* Au3In2Sb2 (C2/m, monoclinic): r2SCAN meta-GGA modulus of the antimony nuclear quadrupole coupling e²Qq/h 150 MHz, highest zero-field quadrupole resonance frequency of the Sb nuclei 42.7 MHz
* tetragonal sodium thiophosphate: r2SCAN meta-GGA highest polar longitudinal optical phonon frequency 562 cm⁻¹
* Zr2AuSb3 (P-4m2): r2SCAN meta-GGA ⟨V_Bader⟩(Zr) 15.3 Å3, ⟨V_Bader⟩(Au) 23.5 Å3, ⟨V_Bader⟩(Sb) 28.2 Å3
* Ti3Co2Cu2 (I4/mmm, tetragonal), under 9 GPa pressure: DFT (PBEsol) mean atomic volume 12.2 Å3/atom
* C20H14N2O2 (P2_1/c, monoclinic): r2SCAN+rVV10 ⟨V_Bader⟩(C) 10.4 Å3, ⟨V_Bader⟩(H) 6.2 Å3, ⟨V_Bader⟩(O) 16.4 Å3, ⟨V_Bader⟩(N) 15.6 Å3
* Ca2NbN3 (C2/c, monoclinic): r2SCAN meta-GGA closest Nb–N contact distance 1.93 angstrom, closest Ca–N contact distance 2.36 angstrom
* Na2LiInBr4 (Cmcm): r2SCAN+rVV10 energy above the hull (EAH) 40 meV per atom, crystal binding energy relative to isolated atoms 3.04 eV/atom, crystallographic density Dx 3.68 g/cc
* tetragonal SrO2(001)/rhombohedral CaPdF6(11-20) heterostructure: r2SCAN+rVV10 with HSE06 band edges valence band offset of the film with respect to the substrate 2.72 eV, conduction band offset of the film with respect to the substrate 2.99 eV